r2SCAN with HSE06 band edges run on Ruddlesden-Popper Ba2ZrO4 (space group I4/mmm), Zr_Ba (remark: further charges may be stable) finished: zero phonon line (hole capture at charge +1) = 4.26 eV, relaxation energy (hole capture at charge +1) = 1.78 eV, mean phonon energy (hole capture at charge +1) = 36 meV, classical barrier to nonradiative capture (hole capture at charge +1) = 0.87 eV, emission peak if radiative (hole capture at charge +1) = 2.48 eV, emission width at 300 K (hole capture at charge +1) = 0.77 eV
r2SCAN with HSE06 band edges run on BaSr3O4 (space group Cmmm), Sr vacancy, site 4f at 0.25 0.25 0.5 (remark: further charges may be stable) finished: zero phonon line (electron capture at charge -1) = 3.10 eV, relaxation energy (electron capture at charge -1) = 0.75 eV, mean phonon energy (electron capture at charge -1) = 39 meV, lower bound on the Huang Rhys factor (electron capture at charge -1) = 19.1, classical barrier to nonradiative capture (electron capture at charge -1) = 1.85 eV, emission peak if radiative (electron capture at charge -1) = 2.35 eV
DD-RSH-CAM run on ZnInGaO4 (space group R3m), Ti on In's site (remark: further charges may be stable) finished: zero phonon line (hole capture at charge 0) = 3.49 eV, relaxation energy (hole capture at charge 0) = 1.24 eV, mean phonon energy (hole capture at charge 0) = 68 meV, lower bound on the Huang Rhys factor (hole capture at charge 0) = 18.2
r2SCAN with HSE06 band edges run on Li4Ta3NbO12 (space group R3), N_O, site 9b, x/a = 0.05, y/b = 0.34, z/c = 0.61 finished: zero phonon line (electron capture at charge 0) = 3.23 eV, relaxation energy (electron capture at charge 0) = 1.30 eV, mean phonon energy (electron capture at charge 0) = 63 meV, lower bound on the Huang Rhys factor (electron capture at charge 0) = 20.4, classical barrier to nonradiative capture (electron capture at charge 0) = 0.72 eV, emission peak if radiative (electron capture at charge 0) = 1.93 eV
hybrid DFT (HSE06) run on MgAl2O4 spinel (space group Fd-3m), Mg vacancy finished: zero phonon line (electron capture at charge -1) = 5.27 eV, relaxation energy (electron capture at charge -1) = 1.32 eV, mean phonon energy (electron capture at charge -1) = 79 meV, lower bound on the Huang Rhys factor (electron capture at charge -1) = 16.6, classical barrier to nonradiative capture (electron capture at charge -1) = 2.96 eV, emission peak if radiative (electron capture at charge -1) = 3.95 eV
r2SCAN with HSE06 band edges run on Ca3(PO4)2 (space group R-3m), Ca vacancy, site 6c at 0 0 0.2 (remark: further charges may be stable) finished: zero phonon line (electron capture at charge -1) = 5.83 eV, relaxation energy (electron capture at charge -1) = 1.62 eV, mean phonon energy (electron capture at charge -1) = 79 meV, lower bound on the Huang Rhys factor (electron capture at charge -1) = 20.6, classical barrier to nonradiative capture (electron capture at charge -1) = 2.75 eV, emission peak if radiative (electron capture at charge -1) = 4.22 eV
r2SCAN with HSE06 band edges run on Sb2O3 (space group Pccn), interstitial Cu finished: zero phonon line (hole capture at charge -1) = 2.28 eV, relaxation energy (hole capture at charge -1) = 0.65 eV, mean phonon energy (hole capture at charge -1) = 51 meV, lower bound on the Huang Rhys factor (hole capture at charge -1) = 12.6, emission peak if radiative (hole capture at charge -1) = 1.63 eV
r2SCAN with HSE06 band edges run on Mg3TeO6 (space group R-3), O_i finished: zero phonon line (hole capture at charge -2) = 3.01 eV, relaxation energy (hole capture at charge -2) = 1.25 eV, mean phonon energy (hole capture at charge -2) = 42 meV, lower bound on the Huang Rhys factor (hole capture at charge -2) = 30.0, classical barrier to nonradiative capture (hole capture at charge -2) = 0.62 eV, emission peak if radiative (hole capture at charge -2) = 1.76 eV
r2SCAN with HSE06 band edges run on MgScGaO4 (space group Imma), Sc vacancy finished: zero phonon line (electron capture at charge -2) = 1.90 eV, relaxation energy (electron capture at charge -2) = 1.05 eV, mean phonon energy (electron capture at charge -2) = 60 meV, lower bound on the Huang Rhys factor (electron capture at charge -2) = 17.5, classical barrier to nonradiative capture (electron capture at charge -2) = 0.17 eV, emission peak if radiative (electron capture at charge -2) = 0.85 eV
r2SCAN with HSE06 band edges run on hexagonal Ga2S3, S_Ga, Wyck. 6a, frac. coords. 0.02 0.36 0.66 finished: zero phonon line (electron capture at charge 0) = 1.89 eV, relaxation energy (electron capture at charge 0) = 0.63 eV, mean phonon energy (electron capture at charge 0) = 31 meV, lower bound on the Huang Rhys factor (electron capture at charge 0) = 20.1, classical barrier to nonradiative capture (electron capture at charge 0) = 0.64 eV, emission peak if radiative (electron capture at charge 0) = 1.27 eV
r2SCAN with HSE06 band edges run on wolframite-type MgMoO4 (space group P2/c), Va_Mo finished: zero phonon line (hole capture at charge -2) = 2.80 eV, relaxation energy (hole capture at charge -2) = 1.34 eV, mean phonon energy (hole capture at charge -2) = 29 meV, lower bound on the Huang Rhys factor (hole capture at charge -2) = 46.4, classical barrier to nonradiative capture (hole capture at charge -2) = 0.40 eV, emission peak if radiative (hole capture at charge -2) = 1.46 eV
r2SCAN with HSE06 band edges run on HfZrO4 (space group P2_1), P_O, Wyck. 2a, frac. coords. 0.43 0.14 0.37 (remark: further charges may be stable) finished: zero phonon line (hole capture at charge -1) = 3.11 eV, relaxation energy (hole capture at charge -1) = 0.88 eV, mean phonon energy (hole capture at charge -1) = 58 meV, lower bound on the Huang Rhys factor (hole capture at charge -1) = 15.2, classical barrier to nonradiative capture (hole capture at charge -1) = 1.40 eV, emission peak if radiative (hole capture at charge -1) = 2.23 eV
r2SCAN+rVV10 with HSE06 band edges run on chalcopyrite ZnSiSb2, Sb_Zn (remark: further charges may be stable) finished: zero phonon line (electron capture at charge 0) = 0.60 eV, relaxation energy (electron capture at charge 0) = 0.39 eV, mean phonon energy (electron capture at charge 0) = 9 meV, lower bound on the Huang Rhys factor (electron capture at charge 0) = 43.3, classical barrier to nonradiative capture (electron capture at charge 0) = 0.03 eV
r2SCAN+rVV10 with HSE06 band edges run on MgCdTe2 (space group P3m1), F on Te's site, site 1b at 1/3 2/3 0.12 finished: zero phonon line (hole capture at charge -1) = 1.27 eV, relaxation energy (hole capture at charge -1) = 0.77 eV, emission peak if radiative (hole capture at charge -1) = 0.50 eV, emission width at 300 K (hole capture at charge -1) = 0.48 eV
hybrid DFT (HSE06) run on orthorhombic SiSe2 (space group Ibam), F on Se's site finished: zero phonon line (electron capture at charge +1) = 1.41 eV
r2SCAN with HSE06 band edges run on Ba6SrZr(BO3)6 (space group R-3), N on O's site, site 18f at 0.04 0.15 0.38 finished: zero phonon line (electron capture at charge 0) = 3.70 eV, relaxation energy (electron capture at charge 0) = 1.33 eV, mean phonon energy (electron capture at charge 0) = 73 meV, lower bound on the Huang Rhys factor (electron capture at charge 0) = 18.4, emission peak if radiative (electron capture at charge 0) = 2.37 eV
r2SCAN+rVV10 with HSE06 band edges run on LiTlS (space group P4/nmm), S_i (remark: further charges may be stable) finished: zero phonon line (hole capture at charge -2) = 1.23 eV, relaxation energy (hole capture at charge -2) = 0.43 eV, mean phonon energy (hole capture at charge -2) = 32 meV, classical barrier to nonradiative capture (hole capture at charge -2) = 0.36 eV, emission peak if radiative (hole capture at charge -2) = 0.79 eV, emission width at 300 K (hole capture at charge -2) = 0.37 eV
r2SCAN with HSE06 band edges run on Sr3P6O6N8 (space group P-3), F_O (remark: further charges may be stable) finished: zero phonon line (electron capture at charge 0) = 3.34 eV, relaxation energy (electron capture at charge 0) = 1.77 eV, mean phonon energy (electron capture at charge 0) = 72 meV, lower bound on the Huang Rhys factor (electron capture at charge 0) = 24.5, classical barrier to nonradiative capture (electron capture at charge 0) = 0.35 eV, emission peak if radiative (electron capture at charge 0) = 1.58 eV
r2SCAN with HSE06 band edges run on IrSbS (space group Pbca), Va_Sb (remark: further charges may be stable) finished: zero phonon line (hole capture at charge -1) = 1.11 eV, relaxation energy (hole capture at charge -1) = 0.07 eV, emission peak if radiative (hole capture at charge -1) = 1.04 eV, emission width at 300 K (hole capture at charge -1) = 0.14 eV
r2SCAN with HSE06 band edges run on K3VO3S (space group P2_1/m), Va_K, Wyckoff 2e, x = 0.72, y = 0.25, z = 0.22 (remark: further charges may be stable) finished: zero phonon line (electron capture at charge 0) = 3.21 eV, relaxation energy (electron capture at charge 0) = 0.75 eV, mean phonon energy (electron capture at charge 0) = 49 meV, lower bound on the Huang Rhys factor (electron capture at charge 0) = 15.2, classical barrier to nonradiative capture (electron capture at charge 0) = 2.03 eV, emission peak if radiative (electron capture at charge 0) = 2.46 eV
DD-RSH-CAM run on H-type La2Si2O7, Va_O, Wyckoff position 2i (0.06, 0.98, 0.15) (remark: further charges may be stable) finished: zero phonon line (electron capture at charge +2) = 4.66 eV, relaxation energy (electron capture at charge +2) = 2.42 eV, mean phonon energy (electron capture at charge +2) = 51 meV, lower bound on the Huang Rhys factor (electron capture at charge +2) = 47.6, classical barrier to nonradiative capture (electron capture at charge +2) = 0.52 eV, emission peak if radiative (electron capture at charge +2) = 2.24 eV
r2SCAN with HSE06 band edges run on LiNbO3-type ZnTiO3 (space group R3c), Al_Ti (remark: further charges may be stable) finished: zero phonon line (electron capture at charge 0) = 3.93 eV, relaxation energy (electron capture at charge 0) = 0.98 eV, mean phonon energy (electron capture at charge 0) = 56 meV, lower bound on the Huang Rhys factor (electron capture at charge 0) = 17.4, classical barrier to nonradiative capture (electron capture at charge 0) = 2.24 eV, emission peak if radiative (electron capture at charge 0) = 2.96 eV
r2SCAN+rVV10 with HSE06 band edges run on C4H5AgN2 (space group P2_1/c), O_N, Wyckoff 4e, x = 0.34, y = 0.75, z = 0.36 (remark: further charges may be stable) finished: zero phonon line (hole capture at charge -1) = 2.36 eV, relaxation energy (hole capture at charge -1) = 0.48 eV, mean phonon energy (hole capture at charge -1) = 83 meV, classical barrier to nonradiative capture (hole capture at charge -1) = 1.84 eV, emission peak if radiative (hole capture at charge -1) = 1.88 eV, emission width at 300 K (hole capture at charge -1) = 0.49 eV
r2SCAN with HSE06 band edges run on TmMoO4F (space group C2/m), interstitial O (remark: further charges may be stable) finished: zero phonon line (hole capture at charge -2) = 2.99 eV, classical barrier to nonradiative capture (hole capture at charge -2) = 0.32 eV
r2SCAN with HSE06 band edges run on BaSi2P2 (space group P4_2mc), C_P finished: zero phonon line (electron capture at charge 0) = 1.12 eV, relaxation energy (electron capture at charge 0) = 0.39 eV, mean phonon energy (electron capture at charge 0) = 31 meV, lower bound on the Huang Rhys factor (electron capture at charge 0) = 12.6, classical barrier to nonradiative capture (electron capture at charge 0) = 0.35 eV, emission peak if radiative (electron capture at charge 0) = 0.74 eV
r2SCAN with HSE06 band edges run on MgZn2Se3 (space group Cc), Zn_i (remark: further charges may be stable) finished: zero phonon line (hole capture at charge 0) = 1.90 eV, relaxation energy (hole capture at charge 0) = 0.40 eV, mean phonon energy (hole capture at charge 0) = 25 meV, lower bound on the Huang Rhys factor (hole capture at charge 0) = 16.1, classical barrier to nonradiative capture (hole capture at charge 0) = 1.40 eV, emission peak if radiative (hole capture at charge 0) = 1.50 eV
hybrid DFT (HSE06) run on tetragonal HfO2, Nb_Hf finished: zero phonon line (hole capture at charge 0) = 3.84 eV, relaxation energy (hole capture at charge 0) = 1.10 eV, mean phonon energy (hole capture at charge 0) = 67 meV, lower bound on the Huang Rhys factor (hole capture at charge 0) = 16.3, classical barrier to nonradiative capture (hole capture at charge 0) = 1.71 eV, emission peak if radiative (hole capture at charge 0) = 2.74 eV
r2SCAN with HSE06 band edges run on Ba(BF4)2 (space group C2/m), B vacancy finished: zero phonon line (hole capture at charge -3) = 5.86 eV, relaxation energy (hole capture at charge -3) = 1.93 eV, mean phonon energy (hole capture at charge -3) = 30 meV, lower bound on the Huang Rhys factor (hole capture at charge -3) = 64.9, classical barrier to nonradiative capture (hole capture at charge -3) = 2.00 eV, emission peak if radiative (hole capture at charge -3) = 3.93 eV
r2SCAN+rVV10 with HSE06 band edges run on C19H13BrO3S (space group P-1), N on O's site, site 2i at 0.28 0.72 0.01 finished: zero phonon line (electron capture at charge 0) = 2.03 eV, relaxation energy (electron capture at charge 0) = 0.23 eV, mean phonon energy (electron capture at charge 0) = 119 meV, classical barrier to nonradiative capture (electron capture at charge 0) = 3.52 eV, emission peak if radiative (electron capture at charge 0) = 1.80 eV, emission width at 300 K (electron capture at charge 0) = 0.39 eV
r2SCAN with HSE06 band edges run on Hf2ON2 (space group I4/mmm), Va_O (remark: further charges may be stable) finished: zero phonon line (hole capture at charge 0) = 1.60 eV, relaxation energy (hole capture at charge 0) = 0.35 eV, mean phonon energy (hole capture at charge 0) = 65 meV, lower bound on the Huang Rhys factor (hole capture at charge 0) = 5.4, classical barrier to nonradiative capture (hole capture at charge 0) = 1.11 eV, emission peak if radiative (hole capture at charge 0) = 1.25 eV
r2SCAN with HSE06 band edges run on Ag2Al2TeS3 (space group C2), Ni_Al (remark: further charges may be stable) finished: zero phonon line (electron capture at charge 0) = 1.55 eV, relaxation energy (electron capture at charge 0) = 0.21 eV, mean phonon energy (electron capture at charge 0) = 33 meV, lower bound on the Huang Rhys factor (electron capture at charge 0) = 6.4, classical barrier to nonradiative capture (electron capture at charge 0) = 2.12 eV, emission peak if radiative (electron capture at charge 0) = 1.34 eV
r2SCAN with HSE06 band edges run on CuInW2O8 (space group C2/c), F on O's site, site 8f at 0.13 0.32 0.1 finished: zero phonon line (hole capture at charge 0) = 1.21 eV, relaxation energy (hole capture at charge 0) = 0.39 eV, mean phonon energy (hole capture at charge 0) = 65 meV, lower bound on the Huang Rhys factor (hole capture at charge 0) = 5.9, classical barrier to nonradiative capture (hole capture at charge 0) = 0.45 eV, emission peak if radiative (hole capture at charge 0) = 0.83 eV